| crystal | symmetry | system | method | result |
|---|---|---|---|---|
| In3Ga2AsSb4 | R3m | - | PET-OMAD-S (machine-learned potential) | minimum optical phonon frequency ω$_{min}$ at the Γ point (imaginary modes negative) 26.14 cm-1 |
| Pt3Ni | P4/mmm | +0.8% uniaxial strain along [001] | PET-OMat-S (machine-learned potential) | average volume per atom 14.5 Å^3/atom |
| KCu$_2$SnF$_8$ | P-1, #2 | - | DFT-r2SCAN | density of states at the Fermi level with spin-orbit coupling 0.35 per eV per atom |
| Sr$_4$P$_2$Se | Fd-3m, #227 | - | r2SCAN+rVV10 | rate of change of the band gap with pressure 7.0 meV/GPa; calculated volume deformation potential of the band gap a$_V$ -0.24 eV; calculated volume deformation potential of the minimum direct band gap -0.31 eV; bulk modulus 34.9 GPa |